crystal  space group  theory  volume of the conventional unit cell [Å³]  number of formula units Z  volume per atom [Å³]
C6H8Cl2N2Pd  P2/c, #13  r2SCAN+rVV10  422.9  2  11.13